Computed values

Task: estimate the r²SCAN result for tetragonal Bi4Ti4Hf [I4/m].
Answer: heat of formation -0.25 eV per atom

Task: estimate the r²SCAN result for triclinic Mo2MgCuN3 [P1].
Answer: magnetization M 0.00 μ_B/atom

Task: estimate the r²SCAN result for hexagonal AlAg2Sc [P63/mmc].
Answer: Sc 3d projected DOS at the Fermi level (states/eV per Sc atom) 1.20, Ag 4d projected DOS at the Fermi level (states/eV per Ag atom) 0.080 and Al 3p projected DOS at the Fermi level (states/eV per Al atom) 0.55

Q: What does GGA-PBEsol give for orthorhombic BiIn2IrO8 [Cmmm] (under biaxial strain of +1.6% in the (001) plane, other dimensions fixed)?
A: The magnetization M is 0.13 μ_B/atom.

Task: estimate the r2SCAN+U result for monoclinic MnLi3SbO6 [C2].
Answer: hole effective mass along b 4.1 mₑ, hole effective mass along a direction 13° from [101] 4.4 mₑ and hole effective mass along a direction 13° from [10−1] 14 mₑ

Task: estimate the r²SCAN result for ZrGaSn [Cmcm].
Answer: volume-normalized absorption cross section of a small nanosphere in water (400–700 nm) 11 μm²/μm³ and volume-normalized absorption cross section of a small nanosphere in water (700–1350 nm) 4.9 μm²/μm³

Task: estimate the r²SCAN result for monoclinic BiTl3F6 [C2/m].
Answer: heat of formation -2.14 eV per atom

Q: What does LC-ωPBE give for orthorhombic SrSnO3 (strontium tin oxide) [Imma] (+2.25% shear, axes [001] and [100])?
A: The calculated electronic band gap is 9.03 eV.
In experiments on unstrained SrSnO3 (Pnma), the band gap is 4.16 eV.

Q: What does WC give for MgGa4O7 [C2/c]?
A: The calculated electronic band gap is 2.63 eV.

Task: estimate the r2SCAN + spin-orbit coupling result for Mg3Nb6O11 [P-3m1] (remark: The undoped crystal's own electrons and holes change the coefficient by 10 μV/K or more up to 10¹⁹ per cm³ at 600 K and up to 10²⁰ at 900 K, and the second set's often at heavier doping and lower temperature too. Those values, of which some even have their sign reversed, hang on the gap, and on giving electrons and holes the same relaxation time. r2SCAN usually makes a gap too narrow. HSE06 gives these bands a gap of 1.20 eV).
Answer: S_undoped(300 K) with DOS scattering -39 μV K⁻¹, S_undoped(600 K) with DOS scattering -93 μV K⁻¹ and S_undoped(900 K) with DOS scattering -104 μV K⁻¹

Task: estimate the r²SCAN result for Ruddlesden-Popper distrontium iridium tetroxide (remark: may be too low, without LO-TO splitting).
Answer: highest lattice vibrational frequency 702 1/cm

Q: What does r²SCAN give for the (110) surface of AgAsSe [Pbcn]?
A: The surface energy per unit area is 0.27 J m-2.